Calculated properties

* Ta₃TiC₄ (Pm3̄m, No. 221), dilute solid solution of magnesium: r2SCAN ΔH_sol(Mg) 0.22 eV, dissolution energy of magnesium at saturation 0.22 eV, volume change per Mg solute atom 1.3 Å^3